First-principles data

1. MgSO3·5H2O [P-1]: r2SCAN+rVV10 total spin moment per formula unit 0.00 μB
2. As2Ga2Te5 [#12]: r2SCAN+rVV10 total spin moment per formula unit 0.00 μB
3. CoGa4SiTi [#123]: r2SCAN total spin moment per formula unit 0.00 μB
4. ZnAl2S4 [P3m1]: r2SCAN total spin moment per formula unit 0.00 μB
5. NbPSe [#71]: HSE06 total spin moment per formula unit 0.00 μB
6. Au7V5 [#12]: PBEsol+SOC (remark: doubtful; another spin order may be lower) total spin moment per formula unit 4.50 μB
7. F4Li2Sr [#82]: r2SCAN+rVV10 total spin moment per formula unit 0.00 μB
8. CeIrSn [#189]: r2SCAN total spin moment per formula unit 0.00 μB
9. Ba2HgAs2 [Pmm2]: r2SCAN+rVV10 total spin moment per formula unit 0.00 μB
10. MnNbRh6 [#123]: r2SCAN total spin moment per formula unit 0.00 μB
11. BeIr4Pt4Si3 [#215]: r2SCAN total spin moment per formula unit 0.00 μB
12. CdLiSb [#194]: r2SCAN total spin moment per formula unit 0.00 μB